According to r2SCAN meta-GGA, HfTi2Ni2Pd2As4 (Pm, no. 6) has a bulk modulus K of 144 GPa.
According to SevenNet-0+D3(BJ) (machine-learned potential), CaZnOTe (P63mc) has a bulk modulus K of 58 GPa.